With r2SCAN, we obtain for Ru5AuGa6 [Immm, no. 71] a unscreened plasma energy of free electrons of 4.42 eV, a least unscreened plasma energy over polarisations of 3.36 eV, a lowest plasmon of 19.10 eV, a sunlight absorbed by an opaque piece of 47 %, a daylight through a 10 nm film of 29 % and a width of hyperbolic range of 0.00 eV.